PET-OMat-S (machine-learned potential) run on Ru6BSi2 (P-62m) finished: cell volume (Z = 1) = 113.6 Å³
MACE-MPA-0 (machine-learned potential) run on SnCdSe2 (P4/mmm) finished: volume of the conventional unit cell = 102.4 Å³, number of formula units Z = 1
SevenNet-0 (machine-learned potential) run on NbO (Pm3̄m) finished: volume of the conventional unit cell = 77.52 Å³, number of formula units Z = 3
GGA-PBEsol run on Pb₃HgTe₄ (R3m) finished: conventional cell volume (hexagonal axes) = 1005 Å³, number of atoms in the cell = 24
r²SCAN+rVV10 run on Ti₂Ta₃C₄F (P3̄m1) finished: volume of the unit cell = 225.6 Å³, number of atoms in the cell = 20
r²SCAN run on V₂MoO₈ (Cm) finished: cell volume (22 atoms) = 291.9 Å³
GGA-PBE run on AlB2-type TiB₂ finished: cell volume = 25.68 Å³, number of formula units Z = 1
GGA-PBE run on IrNiSi₂ (Pmn2₁) finished: unit cell volume (8 atoms) = 108.3 Å³, volume per atom = 13.54 Å³